Formula & Space group & System & Method & Remark & Result \\
\hline
GaN & - & complex of a substitutional Al impurity at the Ga site and a substitutional C impurity at the Ga site & DFT-HSE06 & - & binding energy E$_b$ (> 0 is attractive) for E$_F$ at the VBM -0.03 eV; binding energy E$_b$ (> 0 is attractive) for E$_F$ at midgap -0.07 eV; binding energy E$_b$ (> 0 is attractive) for E$_F$ at the CBM -0.07 eV; binding energy E$_b$ (> 0 is attractive) for neutral defects -0.07 eV \\
CuGe$_3$P$_4$ & Pmn2$_1$, No. 31 & - & DFT-r2SCAN & - & shear modulus 48.0 GPa; Young's modulus 121 GPa; Poisson's ratio ν 0.26; density 4.32 g/cm3; bulk modulus of elasticity 82.2 GPa; A^U 0.19 \\
LiScIn$_2$Br$_6$ & P2$_1$/c, No. 14 & - & r2SCAN+rVV10 & - & E$_{hull}$ 10 meV/atom; cohesive energy 3.42 eV per atom; density 4.41 g/cm3 \\
C$_{12}$H$_{19}$Cl$_3$O$_2$ & P2$_1$, No. 4 & - & r2SCAN+rVV10 & - & E$_{hull}$ 145 meV/atom; cohesive energy 4.34 eV per atom; density 1.46 g/cm3 \\
tetragonal AlBaPdSi2 & I4mm, No. 107 & - & LAK & - & atomic volume 21.4 A^3/atom \\
Zr$_8$C$_4$O & P$\bar{4}$m2, No. 115 & interstitial H atom & DFT-r2SCAN & - & E$_{bind}$ (single H interstitial) 0.91 eV; relaxation volume Ω$_{rel}$ of an interstitial hydrogen atom -0.4 Å³; M$_{tot}$(host cell + one H atom) − M$_{tot}$(host cell) 0.00 μ_B \\
Mg$_2$AsN$_3$ & Cmc2$_1$, No. 36 & - & Boltzmann equation in r2SCAN & - & relative coherence contribution to the lattice thermal conductivity at 300 K (BTE, r2SCAN) 0.62 %; max/min LTC anisotropy at 300 K (DFT-r2SCAN + BTE) 1.24; smallest principal value of the lattice thermal conductivity tensor at 300 K from the Boltzmann transport equation with r²SCAN 39.56 W m⁻¹ K⁻¹; mean relative phonon linewidth at 300 K (BTE, r2SCAN) 0.62 %; average lattice thermal conductivity at 300 K from the Boltzmann transport equation with r2SCAN 43.26 W m⁻¹ K⁻¹ \\
galenobismutite (PbBi$_2$S$_4$) & - & - & DFT-r2SCAN & - & elastic constant C$_{33}$ 80.2 GPa; elastic constant C$_{44}$ 31.3 GPa; elastic constant C$_{66}$ 12.2 GPa \\
ordered Mg$_{0.25}$Cd$_{0.75}$O & P$\bar{4}$3m, No. 215 & substitutional N impurity at the O site & DFT-HSE06 & further charges may be stable & ε(0/-) − E$_v$ 1.82 eV; E$_c$ − ε(0/-) 0.01 eV \\
HgZnSe$_2$ & P$\bar{4}$m2, No. 115 & - & r2SCAN and r2SCAN+rVV10 & - & electronic dielectric constant 9.16; ionic dielectric constant 8.28; real part of the refractive index 3.03; Δn 0.081; below-gap reflectance 0.253; electronic polarizability α$_e$ 17.8 Å³ per formula unit \\
Rb4VS4 & P42/nmc & - & r2SCAN+rVV10 & - & mean net atomic charge of Rb from Bader analysis 0.81 e; mean net atomic charge of V from Bader analysis 1.56 e; mean net atomic charge of S from Bader analysis -1.20 e \\
ordered Zn$_{0.75}$Cd$_{0.25}$SbP & P1, No. 1 & - & r2SCAN+SOC & - & atomic volume 23.9 A^3/atom \\
Hf$_4$BN$_3$ (210) surface & Pm$\bar{3}$m, No. 221 & terminated by Hf$_2$N$_2$ over Hf$_2$BN and, on the other side, terminated by Hf$_2$BN over Hf$_2$N$_2$ & DFT-r2SCAN & - & average surface energy 2.48 J/m^2; mean tensile surface stress averaged over in-plane directions 1.5 N/m \\
Ni$_8$SiB$_2$ & C2/m, No. 12 & - & DFT-r2SCAN & - & second-order elastic constant C$_{11}$ 367 GPa; second-order elastic constant C$_{12}$ 162 GPa; second-order elastic constant C$_{13}$ 183 GPa; second-order elastic constant C$_{22}$ 409 GPa; second-order elastic constant C$_{23}$ 166 GPa; second-order elastic constant C$_{33}$ 351 GPa \\
GaAlS3 & Cc & (010) surface, ending in GaS (out of GaAlS3) over AlS2 (out of GaAlS3) and GaAlS3, from the bulk band edges & DFT-HSE06 & - & E$_{vac}$ − E$_{CBM}$ 3.23 eV \\
Hf$_2$NiP & P2$_1$/m, No. 11 & - & DFT-r2SCAN & - & second-order elastic constant C$_{46}$ 9.2 GPa \\
Zn$_2$Mn$_3$Cr$_4$GeSe$_3$S$_5$ & P31m, No. 157 & - & DFT-r2SCAN & - & net magnetization 1.61 μB per atom \\
Sb$_3$S$_4$ & C2/m, No. 12 & - & r2SCAN+rVV10 & - & atomic volume 25.3 A^3/atom \\
AgInAl$_4$Te$_8$ & C2, No. 5 & - & r2SCAN + SOC & - & spin-orbit splitting energy Δ$_0$ of the valence band 0.49 eV; valence-band spin splitting Δ$_v$ 0.00 meV; valence-band spin-splitting constant 0.10 eV Å; spin splitting Δ$_{CB}$ 4 meV; CB spin-splitting coefficient α 0.30 eV Å \\
NaLi$_2$Ba$_3$H$_9$ & P$\bar{3}$m1, No. 164 & - & DFT-r2SCAN & - & mean net atomic charge of Na from Bader analysis 0.79 e; mean net atomic charge of Li from Bader analysis 0.87 e; mean net atomic charge of Ba from Bader analysis 1.41 e; mean net atomic charge of H from Bader analysis -0.75 e \\
CaMg$_2$Au$_2$ & I4/mmm, No. 139 & - & DFT-r2SCAN & - & C$_{abs}$/V of a small sphere in water (400–700 nm) 28 μm²/μm³; C$_{abs}$/V of a small sphere in water (700–1350 nm) 3.9 μm²/μm³ \\
double perovskite Ba$_2$DySbO$_6$ & - & - & DFT-r2SCAN & - & phonon frequency ω of the mode with the highest Raman intensity 764 1/cm; percentage of the total Raman spectral area in the strongest line 55; Raman scattering efficiency of the most intense mode 92 ×10⁻⁹ per cm per sr; combined scattering efficiency of all Raman-active modes 170 ×10⁻⁹ per cm per sr; ⟨ε$_∞$⟩ 3.97 \\
Cu$_6$SnWSe$_8$ & F$\bar{4}$3m, No. 216 & - & r2SCAN shifted to the HSE06 gap & - & n$_∞$ 2.96; electronic dielectric constant 8.78; RI at 589 nm 3.38; photon energy hν at the 1 per micron onset of direct absorption 1.07 eV; theoretical absorption onset energy minus bandgap 0.01 eV; photon energy hν at the 10 per micron onset of direct absorption 2.05 eV \\
spinel Ge$_3$N$_4$ & - & (110)-plane biaxial strain: -1.6% & PET-OMAD-S (machine-learned potential) & - & total energy per atom referenced to zero strain 8.535 meV/atom; average in-plane stress (σ$_{xx}$ + σ$_{yy}$)/2 (tensile > 0) -8.919 GPa \\
Ag$_2$NiO$_3$ & P$\bar{3}$m1, No. 164 & - & r2SCAN+U & - & bare conduction-electron plasma energy E$_p$ 3.94 eV; lowest unscreened intraband plasma energy over electric-field directions 3.85 eV; lowest-energy plasmon 2.50 eV; width of the transparency window above the plasmon 0.00 eV; plasmonic FOM (−Re ε/Im ε) at 633 nm 2.2; solar absorptance α$_s$ (opaque) 37 % \\
Sr$_2$MnSbO$_6$ & I4/m, No. 87 & - & r2SCAN+U & - & formation enthalpy -2.53 eV per atom \\
CaMg$_4$Ag (100) surface & Pmma, No. 51 & terminated by half a layer of Mg over Mg and CaMgAg & DFT-r2SCAN & - & E$_{surf}$ 0.85 J/m^2 \\
thiospinel FeRh$_2$S$_4$ (110) surface & - & terminated by S over Rh, from the bulk band edges & DFT-r2SCAN & - & E$_{vac}$ − E$_{CBM}$ 5.26 eV \\
BaFeTeO$_6$ (001) surface & C2, No. 5 & terminated by half a layer of Ba over O, from the bulk band edges & DFT-HSE06 & - & E$_{vac}$ − E$_{CBM}$ 2.38 eV \\
BaSrAuN & Cmcm & electrons & HSE06 + SOC & - & maximum power factor divided by relaxation time at 300 K 6.0 ×10¹⁰ W/(m K² s); maximum power factor divided by relaxation time at 600 K 14 ×10¹⁰ W/(m K² s); maximum power factor divided by relaxation time at 900 K 20 ×10¹⁰ W/(m K² s) \\
Mn2Ga2Ge & C2/m & (100) surface, ending in Ge over MnGa & DFT-r2SCAN & - & vacuum work function 4.78 eV \\
CaLa$_2$ZrSe$_6$ & Pnnm, No. 58 & - & DFT-r2SCAN & - & atomic volume 26.3 A^3/atom \\